* Sc3GaC (Pm-3m): r2SCAN Sc 3d projected DOS at the Fermi level (states/eV per Sc atom) 0.098, Ga 4s projected DOS at the Fermi level (states/eV per Ga atom) 0.00, Ga 4p projected DOS at the Fermi level (states/eV per Ga atom) 0.019, C 2p projected DOS at the Fermi level (states/eV per C atom) 0.002